Task: estimate the PET-OMat-S (machine-learned potential) result for Pt3NiGe4 [Pm].
Answer: incompressibility 136 GPa

Q: What does PET-OMat-S (machine-learned potential) give for Co2Ir2Rh [P4/n] (periodic 2/2 multilayer)?
A: The formation enthalpy is 0.0 eV atom⁻¹.

Task: estimate the DFT-PBEsol result for HfCoZn [Cmcm] (+1.5% [100] uniaxial strain).
Answer: average DOS within approximately ±0.2 eV of the Fermi level 0.541 states/eV per atom, strain energy 1.636 meV atom⁻¹ and uniaxial stress (tension positive) 2.443 GPa

Task: estimate the r²SCAN+rVV10 result for ZrTi4Co [P4/mmm].
Answer: mean atomic volume 17 Å³ per atom